MoP in P-6m2, -3% biaxial strain in the (11-20) plane by PET-OMat-S (machine-learned potential) → energy relative to the unstrained cell 38.67 meV/atom, mean in-plane stress, positive in tension -14.05 GPa